Crystal & Space group & System & Theory & Remark & Result \\
\hline
ZrWB$_4$ & No. 187 & +5.4% [1-100]/[0001] shear strain & DFT-PBE & - & average distance from each atom to its closest neighbor 1.977 Å; shortest B–neighbor distance in the first coordination shell 1.769 Å; distance from boron to the furthest atom in its first coordination sphere 1.881 Å \\
ZrS & No. 129 & +6.75% [100]/[001] shear strain & DFT-PBEsol & - & average distance from each atom to its closest neighbor 2.576 Å; shortest Zr–neighbor distance in the first coordination shell 2.576 Å; distance from zirconium to the furthest atom in its first coordination sphere 2.775 Å \\
AlB2-type NbB2 & P6/mmm & +2% biaxial strain in the (11-20) plane, other dimensions held & DFT-PBEsol & - & average distance from each atom to its closest neighbor 2.017 Å; shortest Nb–neighbor distance in the first coordination shell 2.458 Å; distance from niobium to the furthest atom in its first coordination sphere 2.477 Å \\
AlSb & No. 216 & +3% [110] uniaxial strain, lateral dimensions fixed & DFT-PBEsol & - & average distance from each atom to its closest neighbor 2.681 Å; shortest Al–neighbor distance in the first coordination shell 2.681 Å; distance from aluminum to the furthest atom in its first coordination sphere 2.704 Å \\
B2 RhAl & Pm-3m & on the lattice of RhGa & DFT-PBEsol & - & average distance from each atom to its closest neighbor 2.594 Å; mean distance between the aluminum site and the 8 closest atoms 2.594 Å \\
CdO & No. 225 & (001) face, 7.1 Å thick & DFT-PBEsol & - & average distance from each atom to its closest neighbor 2.342 Å; vertical distance between the film's topmost and bottommost nuclei 4.705 Å; shortest nearest-neighbor distance 2.333 Å \\
NbWS$_2$Se$_2$ & - & free-standing 2D crystal, biaxial strain ε$_∥$ = +3% & DFT-PBEsol & - & average distance from each atom to its closest neighbor 2.469 Å; thickness d from the bottommost to the topmost atom 3.167 Å; shortest S–neighbor distance in the first coordination shell 2.412 Å; distance from sulfur to the furthest atom in its first coordination sphere 2.489 Å \\
TiNbB & No. 156 & lattice fixed to that of TiNbC & DFT-PBEsol & - & average distance from each atom to its closest neighbor 2.184 Å; mean distance between the boron site and the 6 closest atoms 2.185 Å \\
Ta$_3$BrCl$_7$ & - & free-standing 2D crystal & DFT-PBEsol & - & average distance from each atom to its closest neighbor 2.469 Å; thickness d from the bottommost to the topmost atom 3.478 Å; a-axis lattice constant 6.724 Å; mean interatomic distance between bromine and its 2 nearest neighbouring atoms 2.725 Å; mean interatomic distance between chlorine and its 2 nearest neighbouring atoms 2.456 Å \\
KZnSb & P-6m2 & +4.5% biaxial strain in the (0001) plane, other dimensions held & DFT-PBEsol & - & average distance from each atom to its closest neighbor 3.069 Å; shortest Sb–neighbor distance in the first coordination shell 2.708 Å; distance from antimony to the furthest atom in its first coordination sphere 2.708 Å \\
AgCuRu & No. 156 & lattice fixed to that of AgCuAl & DFT-PBEsol & - & average distance from each atom to its closest neighbor 2.594 Å; mean distance between the ruthenium site and the 12 closest atoms 2.745 Å \\
HfMoN$_2$ & No. 187 & lattice fixed to that of HfNbN$_2$ & DFT-PBEsol & - & average distance from each atom to its closest neighbor 2.202 Å; mean distance between the molybdenum site and the 6 closest atoms 2.181 Å \\
AlNbO$_4$ & No. 4 & (100) face, 4.9 Å thick & DFT-PBEsol & - & average distance from each atom to its closest neighbor 1.838 Å; vertical distance between the film's topmost and bottommost nuclei 4.419 Å; shortest nearest-neighbor distance 1.795 Å \\
NaYSe$_2$ & No. 166 & -2.4% (0001) biaxial strain, out-of-plane dimension fixed & DFT-PBEsol & - & average distance from each atom to its closest neighbor 2.846 Å; shortest Se–neighbor distance in the first coordination shell 2.815 Å; distance from selenium to the furthest atom in its first coordination sphere 2.940 Å \\
HfTiSi$_4$ & No. 13 & (001) face, 12.2 Å thick & DFT-PBE & - & average distance from each atom to its closest neighbor 2.542 Å; vertical distance between the film's topmost and bottommost nuclei 11.01 Å; shortest nearest-neighbor distance 2.410 Å \\
rock-salt CsCl & Fm-3m & on the lattice of CsBr & DFT-PBEsol & - & average distance from each atom to its closest neighbor 3.601 Å; mean distance between the chlorine site and the 6 closest atoms 3.601 Å \\
Li$_2$CuPb & No. 216 & lattice fixed to that of Li$_2$CuSn & DFT-PBEsol & - & average distance from each atom to its closest neighbor 2.691 Å; mean distance between the lead site and the 8 closest atoms 2.691 Å \\
RuVN$_2$ & No. 187 & lattice fixed to that of TaVN$_2$ & DFT-PBEsol & - & average distance from each atom to its closest neighbor 2.090 Å; mean distance between the ruthenium site and the 6 closest atoms 2.243 Å \\
YScN$_2$ & No. 123 & (110) face, 14.2 Å thick & DFT-PBE & - & average distance from each atom to its closest neighbor 2.273 Å; vertical distance between the film's topmost and bottommost nuclei 11.94 Å; shortest nearest-neighbor distance 2.142 Å \\
InAlP$_2$ & No. 115 & lattice fixed to that of GaAlP$_2$ & DFT-PBEsol & - & average distance from each atom to its closest neighbor 2.328 Å; mean distance between the indium site and the 4 closest atoms 2.437 Å \\
FeNbO$_4$ & No. 65 & (100) face, 9.8 Å thick & DFT-PBEsol & not the ground state & average distance from each atom to its closest neighbor 1.915 Å; vertical distance between the film's topmost and bottommost nuclei 8.816 Å; shortest nearest-neighbor distance 1.805 Å \\
AgReO4 & I41/a & on the lattice of NaReO4 & DFT (r2SCAN) & doubtful & average distance from each atom to its closest neighbor 1.875 Å \\
In5GaSe5S & Cm & sheet, 1 layer & PBE+D3(BJ) & - & average distance from each atom to its closest neighbor 2.580 Å; thickness d from the bottommost to the topmost atom 5.492 Å; a-axis lattice constant 3.949 Å; lattice parameter b 20.50 Å \\
antifluorite Na2Se & Fm-3m & +3% uniaxial strain along [001], other dimensions held & DFT-PBEsol & - & average distance from each atom to its closest neighbor 2.962 Å; shortest Na–neighbor distance in the first coordination shell 2.962 Å; distance from sodium to the furthest atom in its first coordination sphere 2.962 Å \\